Q: What does r2SCAN give for the 119Sn Mössbauer spectrum of Y2Rh5SnB2 in P4/mbm?
A: The tin isomer shift referenced to SnO2 or CaSnO3 is 1.37 mm/s, the Mössbauer quadrupole splitting of tin is -1.03 mm/s, the electric field gradient V_zz at Sn is 12.4 ×10²¹ V/m² and the asymmetry parameter of the electric field gradient at Sn is 0.00.

Task: estimate the rMS-RPBEl result for CdAu2Al in P4/mmm.
Answer: volume 17.6 A^3/atom

Q: What does r2SCAN give for BaSr2AlO4F in I4/mcm?
A: The average on-site force constant of Ba is 104 N/m, the average on-site force constant of Sr is 134 N/m, the average on-site force constant of Al is 441 N/m, the average on-site force constant of O is 171 N/m and the average on-site force constant of F is 75 N/m.

Task: estimate the HSE06 result for Ba2NpTaO6 in C2/m.
Answer: theoretical lowest direct bandgap 1.61 eV

Q: What does r2SCAN give for Zn3MnVN4 in P31m (remark: the magnetic order is undecided)?
A: The magnetic moment is 0.07 Bohr magnetons per atom.

Task: estimate the M06-HF result for CdHgS2 in P-4m2.
Answer: theoretical bandgap energy 5.75 eV

Task: estimate the r2SCAN+rVV10 with HSE06 band edges result for a Mo (110) contact to SrBi2Ta2O9 (100) (remark: this method failed a lab check: a barrier's change between two metals on one substrate).
Answer: electron barrier height 0.99 eV and hole barrier height 2.74 eV

Task: estimate the HSE06 result for Sr7Hf(BO3)6 in R-3.
Answer: ΔE_f -3.00 eV atom⁻¹